Holes in orthorhombic ZnSnAsP (I2_12_12_1, No. 24) was studied in r²SCAN + SOC (remark: The undoped crystal's own electrons and holes change the coefficient by 10 μV/K or more up to 10¹⁸ per cm³ at 900 K, and the second set's often at heavier doping and lower temperature too. Those values hang on the gap, and on giving electrons and holes the same relaxation time. r2SCAN usually makes a gap too narrow. HSE06 gives these bands a gap of 1.13 eV), where its Seebeck coefficient at 300 K and a carrier concentration of 1e+18 cm⁻³ equals 446 uV/K, its Seebeck coefficient at 300 K and a carrier concentration of 1e+19 cm⁻³ equals 260 uV/K, its Seebeck coefficient at 300 K and a carrier concentration of 1e+20 cm⁻³ equals 117 uV/K and its Seebeck coefficient at 300 K and a carrier concentration of 1e+21 cm⁻³ equals 42 uV/K.
Within HSE06 + SOC, electrons in orthorhombic PbAlO(BO3) (Pnma, No. 62) is found to have a Seebeck coefficient at 300 K and a carrier concentration of 1e+18 cm⁻³ of -633 uV/K, a Seebeck coefficient at 300 K and a carrier concentration of 1e+19 cm⁻³ of -435 uV/K, a Seebeck coefficient at 300 K and a carrier concentration of 1e+20 cm⁻³ of -240 uV/K and a Seebeck coefficient at 300 K and a carrier concentration of 1e+21 cm⁻³ of -70 uV/K.
Within HSE06 + SOC, holes in NbAs (I41md) is found to have a Seebeck coefficient at 300 K and a carrier concentration of 1e+18 cm⁻³ of 1 uV/K, a Seebeck coefficient at 300 K and a carrier concentration of 1e+19 cm⁻³ of 19 uV/K, a Seebeck coefficient at 300 K and a carrier concentration of 1e+20 cm⁻³ of 70 uV/K and a Seebeck coefficient at 300 K and a carrier concentration of 1e+21 cm⁻³ of 30 uV/K.
Electrons in orthorhombic Sr-Rh-Ga compound SrRh2Ga2 (Fddd, No. 70) was studied in HSE06 + SOC, where its Seebeck coefficient at 300 K and a carrier concentration of 1e+18 cm⁻³ equals -126 uV/K, its Seebeck coefficient at 300 K and a carrier concentration of 1e+19 cm⁻³ equals -271 uV/K, its Seebeck coefficient at 300 K and a carrier concentration of 1e+20 cm⁻³ equals -178 uV/K and its Seebeck coefficient at 300 K and a carrier concentration of 1e+21 cm⁻³ equals -83 uV/K.
Within r²SCAN + SOC, electrons in SnS (Cmc21) is found to have a Seebeck coefficient at 300 K and a carrier concentration of 1e+18 cm⁻³ of -379 uV/K, a Seebeck coefficient at 300 K and a carrier concentration of 1e+19 cm⁻³ of -191 uV/K, a Seebeck coefficient at 300 K and a carrier concentration of 1e+20 cm⁻³ of -68 uV/K and a Seebeck coefficient at 300 K and a carrier concentration of 1e+21 cm⁻³ of -42 uV/K.
Electrons in rhombohedral ordered HgTe0.8Se0.2 (R3m, No. 160) was studied in r²SCAN + SOC (remark: The undoped crystal's own electrons and holes change the coefficient by 10 μV/K or more up to 10¹⁹ per cm³ at 300 K, up to 10¹⁹ at 600 K and up to 10²⁰ at 900 K, and the second set's often at heavier doping and lower temperature too. Those values hang on the overlap, and on giving electrons and holes the same relaxation time. r2SCAN can close a real gap. HSE06 gives these bands no gap), where its Seebeck coefficient at 300 K and a carrier concentration of 1e+18 cm⁻³ equals -14 uV/K, its Seebeck coefficient at 300 K and a carrier concentration of 1e+19 cm⁻³ equals -111 uV/K and its Seebeck coefficient at 300 K and a carrier concentration of 1e+20 cm⁻³ equals -41 uV/K.
Electrons in orthorhombic magnesium cadmium sulfide (MgCd2S3) (Cmc2_1, No. 36) was studied in r²SCAN + SOC, where its Seebeck coefficient at 300 K and a carrier concentration of 1e+18 cm⁻³ equals -302 uV/K, its Seebeck coefficient at 300 K and a carrier concentration of 1e+19 cm⁻³ equals -127 uV/K and its Seebeck coefficient at 300 K and a carrier concentration of 1e+20 cm⁻³ equals -34 uV/K.
Electrons in monoclinic strontium magnesium silicide (SrMg3Si2) (C2/m, No. 12) was studied in HSE06 + SOC, where its Seebeck coefficient at 300 K and a carrier concentration of 1e+18 cm⁻³ equals 12 uV/K, its Seebeck coefficient at 300 K and a carrier concentration of 1e+19 cm⁻³ equals 12 uV/K, its Seebeck coefficient at 300 K and a carrier concentration of 1e+20 cm⁻³ equals 13 uV/K and its Seebeck coefficient at 300 K and a carrier concentration of 1e+21 cm⁻³ equals 26 uV/K.
Within r²SCAN + SOC, holes in tetragonal strontium gold oxide (SrAu2O4) (I4_1/a, No. 88) is found to have a Seebeck coefficient at 300 K and a carrier concentration of 1e+18 cm⁻³ of 679 uV/K, a Seebeck coefficient at 300 K and a carrier concentration of 1e+19 cm⁻³ of 483 uV/K, a Seebeck coefficient at 300 K and a carrier concentration of 1e+20 cm⁻³ of 298 uV/K and a Seebeck coefficient at 300 K and a carrier concentration of 1e+21 cm⁻³ of 166 uV/K.
Within HSE06 + SOC, holes in Cu2HgSiSe4 (Pmn21) is found to have a Seebeck coefficient at 300 K and a carrier concentration of 1e+18 cm⁻³ of 467 uV/K, a Seebeck coefficient at 300 K and a carrier concentration of 1e+19 cm⁻³ of 280 uV/K, a Seebeck coefficient at 300 K and a carrier concentration of 1e+20 cm⁻³ of 140 uV/K and a Seebeck coefficient at 300 K and a carrier concentration of 1e+21 cm⁻³ of 52 uV/K.
Within r²SCAN + SOC, holes in orthorhombic strontium iridium boride (SrIr2B2) (Fddd, No. 70) (remark: The undoped crystal's own electrons and holes change the coefficient by 10 μV/K or more up to 10²¹ per cm³ at 300 K, up to 10²¹ at 600 K and up to 10²¹ at 900 K, and the second set's often at heavier doping and lower temperature too. Those values hang on the overlap, and on giving electrons and holes the same relaxation time. r2SCAN can close a real gap. HSE06 gives these bands no gap) is found to have a Seebeck coefficient at 300 K and a carrier concentration of 1e+18 cm⁻³ of 17 uV/K, a Seebeck coefficient at 300 K and a carrier concentration of 1e+19 cm⁻³ of 17 uV/K, a Seebeck coefficient at 300 K and a carrier concentration of 1e+20 cm⁻³ of 18 uV/K and a Seebeck coefficient at 300 K and a carrier concentration of 1e+21 cm⁻³ of 21 uV/K.
Within r²SCAN + SOC, electrons in orthorhombic AgNbO(SeO3)2 (Cmcm, No. 63) is found to have a Seebeck coefficient at 300 K and a carrier concentration of 1e+18 cm⁻³ of -663 uV/K, a Seebeck coefficient at 300 K and a carrier concentration of 1e+19 cm⁻³ of -464 uV/K, a Seebeck coefficient at 300 K and a carrier concentration of 1e+20 cm⁻³ of -268 uV/K and a Seebeck coefficient at 300 K and a carrier concentration of 1e+21 cm⁻³ of -90 uV/K.